Calculated properties

## Co1 Ru1 in Pmma, #51
r2SCAN meta-GGA results
convex hull distance ΔE_hull: 183 meV atom⁻¹
cohesive energy (E_coh): 5.33 eV atom⁻¹
total DOS at the Fermi energy: 0.98 per eV per atom
unrenormalised electronic heat capacity coefficient: 4.62 mJ/(mol K²)
crystal density: 10.95 g cm⁻³

## Ca1 Sc1 Y2 in R3m, #160
r2SCAN meta-GGA results
convex hull distance ΔE_hull: 109 meV atom⁻¹
cohesive energy (E_coh): 3.48 eV atom⁻¹
total DOS at the Fermi energy: 0.83 per eV per atom
unrenormalised electronic heat capacity coefficient: 7.84 mJ/(mol K²)
crystal density: 3.31 g cm⁻³

## Al8 Fe4 Sc1 in I4/mmm, #139
r2SCAN meta-GGA results
heat capacity at constant volume (50 K): 29 J/(mol K)
heat capacity at constant volume (100 K): 126 J/(mol K)
heat capacity at constant volume (200 K): 243 J/(mol K)
heat capacity at constant volume (298 K): 283 J/(mol K)
heat capacity at constant volume (600 K): 313 J/(mol K)
heat capacity at constant volume (1000 K): 320 J/(mol K)

## L12 Pt3Ni in Pm-3m, #221, under +2.25% shear between [110] and [001]
PBEsol+DMFT results
electronic specific heat coefficient: 25.804 mJ/(mol K²)

## Fe1 Hf1 Ru1 Sn1 in F-43m, #216
r2SCAN meta-GGA results
50 K vibrational entropy: 8.0 J/(mol K)
100 K vibrational entropy: 36.8 J/(mol K)
200 K vibrational entropy: 89.2 J/(mol K)
298 K vibrational entropy: 125.6 J/(mol K)
600 K vibrational entropy: 193.2 J/(mol K)
1000 K vibrational entropy: 243.6 J/(mol K)

## C1 Nb1 P1 Ti1 in P-3m1, #164
r2SCAN meta-GGA results
convex hull distance ΔE_hull: 13 meV atom⁻¹
cohesive energy (E_coh): 6.56 eV atom⁻¹
total DOS at the Fermi energy: 0.21 per eV per atom
unrenormalised electronic heat capacity coefficient: 2.00 mJ/(mol K²)
crystal density: 5.81 g cm⁻³

## Al1 O16 Rh3 Sr8 in I-42m, #121
r2SCAN meta-GGA results
convex hull distance ΔE_hull: 0.0 meV atom⁻¹
cohesive energy (E_coh): 5.27 eV atom⁻¹
total DOS at the Fermi energy: 0.38 per eV per atom
unrenormalised electronic heat capacity coefficient: 25.2 mJ/(mol K²)
crystal density: 5.71 g cm⁻³

## Al1 Co6 Ga5 in Cmmm, #65
r2SCAN meta-GGA results
convex hull distance ΔE_hull: 0.0 meV atom⁻¹
cohesive energy (E_coh): 4.09 eV atom⁻¹
total DOS at the Fermi energy: 0.31 per eV per atom
unrenormalised electronic heat capacity coefficient: 8.8 mJ/(mol K²)
crystal density: 8.71 g cm⁻³

## Mo1 Ta6 W2 in C2/m, #12
r2SCAN meta-GGA results
convex hull distance ΔE_hull: 41 meV atom⁻¹
cohesive energy (E_coh): 7.77 eV atom⁻¹
total DOS at the Fermi energy: 0.84 per eV per atom
unrenormalised electronic heat capacity coefficient: 17.91 mJ/(mol K²)
crystal density: 16.62 g cm⁻³
ΔH_f (incl. SOC): -0.064 eV atom⁻¹

## In1 La6 Te5 in C2/m, #12
r2SCAN+rVV10 results
convex hull distance ΔE_hull: 0.0 meV atom⁻¹
cohesive energy (E_coh): 5.03 eV atom⁻¹
total DOS at the Fermi energy: 0.50 per eV per atom
unrenormalised electronic heat capacity coefficient: 14.2 mJ/(mol K²)
crystal density: 6.42 g cm⁻³
ΔH_f (incl. SOC): -1.648 eV atom⁻¹

## Ge4 Ni7 in P-6m2, #187
r2SCAN meta-GGA results
convex hull distance ΔE_hull: 46 meV atom⁻¹
cohesive energy (E_coh): 4.59 eV atom⁻¹
total DOS at the Fermi energy: 0.63 per eV per atom
unrenormalised electronic heat capacity coefficient: 16.4 mJ/(mol K²)
crystal density: 8.74 g cm⁻³

## Au2 Ba1 S4 Sn1 in C222_1, #20
r2SCAN+rVV10 results
heat capacity at constant volume (50 K): 80.0 J/(mol K)
heat capacity at constant volume (100 K): 126.4 J/(mol K)
heat capacity at constant volume (200 K): 170.4 J/(mol K)
heat capacity at constant volume (298 K): 184.8 J/(mol K)
heat capacity at constant volume (600 K): 195.2 J/(mol K)
heat capacity at constant volume (1000 K): 198.4 J/(mol K)

## Mn2RhCu in Pmm2
r2SCAN meta-GGA results
convex hull distance ΔE_hull: 119 meV atom⁻¹
cohesive energy (E_coh): 4.16 eV atom⁻¹
total DOS at the Fermi energy: 0.40 per eV per atom
unrenormalised electronic heat capacity coefficient: 3.72 mJ/(mol K²)
crystal density: 8.51 g cm⁻³

## Li3Bi (lithium bismuthide) in Immm, #71
DFT (PBEsol) results
linear CTE α_avg (300 K): 33.80 ×10⁻⁶ K⁻¹
Grüneisen γ(300 K): 1.514
isobaric heat capacity at 300 K: 93.16 J/(mol K)
third-law entropy at 298.15 K: 120.80 J/(mol K)

## Hg1 Mg1 Te2 in P-4m2, #115
r2SCAN+rVV10 results
50 K vibrational entropy: 44.8 J/(mol K)
100 K vibrational entropy: 88.4 J/(mol K)
200 K vibrational entropy: 146.8 J/(mol K)
298 K vibrational entropy: 184.0 J/(mol K)
600 K vibrational entropy: 252.4 J/(mol K)
1000 K vibrational entropy: 303.2 J/(mol K)

## Ca1 Fe1 Ge2 Ru1 in I-4m2, #119
PBEsol+DMFT results
electronic specific heat coefficient: 39.065 mJ/(mol K²)